Calculations on indium substituting for germanium in β-germanium(IV) sulfide with the study of a defect (r2SCAN+rVV10, along one configuration coordinate) yield a defect emission linewidth (FWHM) at T = 300 K of 0.38 eV and a total Huang-Rhys (HR) factor of the defect centre of 12.5.